Task: estimate the PET-OMat-S (machine-learned potential) result for In2AlSb2As (P3m1).
Answer: unit cell volume 192.0 Å³ and number of formula units Z 1

Task: estimate the PET-MAD-S 1.6 (machine-learned potential) result for Al3AsTe2 (C2/m).
Answer: unit cell volume 267.4 Å³ and number of formula units Z 2

Q: What does r2SCAN give for MnCo2Ni5 (Fmm2)?
A: The unit cell volume is 350.7 Å³ and the number of atoms in the cell is 32.

Task: estimate the PBE+D3(BJ) result for HfTiSe4 (C2/m).
Answer: unit cell volume 268.7 Å³, number of formula units Z 2 and volume per atom 22.39 Å³

Task: estimate the HSE06 result for VPb2 (P6222) (remark: not the ground state).
Answer: unit cell volume 231.7 Å³ and number of formula units Z 3

Q: What does r2SCAN give for ThPdSn (F-43m)?
A: The unit cell volume is 311.9 Å³ and the number of formula units Z is 4.

Task: estimate the PBEsol result for InAlNSb (R3m).
Answer: unit cell volume (hexagonal axes, 12 atoms) 255.7 Å³

Q: What does optB88-vdW give for LiAlSe2 (R-3m)?
A: The unit cell volume (hexagonal axes) is 230.4 Å³, the number of formula units Z is 3 and the volume per atom is 19.20 Å³.